With DFT-r2SCAN, we obtain for tetragonal Pb₂ZrTiO₆ (P4mm) (remark: without LO-TO splitting) a highest zone-center phonon frequency of 770 cm-1.

Calculations on orthorhombic InAsSe₃ (Cmc2₁) with r2SCAN+rVV10 yield a formation energy of -0.40 eV/atom.

With DFT-r2SCAN, we obtain for Na2EuIO6 (P21/c) a hole mass (at 23° from [101]) of 2.5 m_e, a hole mass (along b) of 3.1 m_e and a hole mass (at 12° from [10−1]) of 3.3 m_e.

With DFT-r2SCAN, we obtain for orthorhombic V₂MoSi (Ama2) (remark: doubtful: the average over energy may be far from the value at the Fermi level itself, and can even change the other way) a density of states within about 0.2 eV of the Fermi level of 0.698 states/eV per atom.

Calculations on a (201)-oriented tetragonal Pr₂InGe₂ surface (P4/mbm) with DFT-r2SCAN yield a work function of 3.57 eV.

Calculations on trigonal Cs₃AgMn₂Cl₉ (P3̄m1) with DFT-HSE06 yield a calculated band gap of 0.00 eV.

Calculations on rhombohedral F (R3̄m) (at a pressure of 8 GPa) with r2SCAN+D4 yield a mean electron effective mass of 1.20 m_e.

With r2SCAN+rVV10, we obtain for LiTlPaCl6 (P-31c) an electrons per atom (filled shells, Tl 6s) of 2.0, a band centre from the valence band top (filled shells, Tl 6s) of -4.85 eV, an electrons per atom (filled shells, Tl 6p) of 0.7, an electrons per atom (filled shells, Pa 6d) of 2.1, an electrons per atom (filled shells, Pa 5f) of 1.8 and a band centre from the valence band top (filled shells, Pa 5f) of -1.57 eV.